DFT results

Compound; System; Theory; Remark; Result
Al40O60 glass (at.%); substitutional silicon on the aluminum site, mean of the individual site values; HSE; "this method missed its lab check; a learned potential made the glass; only 1 of 6 sites gave a value"; "unrelaxed charge transition level from E_VBM, 0 → -1 in the 0 geometry 6.24 eV; energy separation from the vertical 0 → -1 level up to the conduction band edge -0.69 eV"
La40O60 glass (at.%); substitutional zirconium on the lanthanum site, mean of the individual site values; HSE; "this method missed its lab check; a learned potential made the glass; only 2 of 5 sites gave a value"; "unrelaxed charge transition level from E_VBM, 0 → +1 in the 0 geometry 3.08 eV; energy separation from the vertical 0 → +1 level up to the conduction band edge 1.74 eV"
amorphous InGaZnO4; N on O's site, mean over sites; HSE; "this method missed its lab check; a learned potential made the glass"; "unrelaxed charge transition level from E_VBM, -1 → 0 in the -1 geometry 0.54 eV; energy separation from the vertical -1 → 0 level up to the conduction band edge 2.15 eV"
Zr16.67Si16.67O66.67 glass (at.%); interstitial nitrogen, mean of the individual site values; HSE; "this method missed its lab check; a learned potential made the glass"; "unrelaxed charge transition level from E_VBM, -3 → -2 in the -3 geometry 1.67 eV; energy separation from the vertical -3 → -2 level up to the conduction band edge 3.90 eV"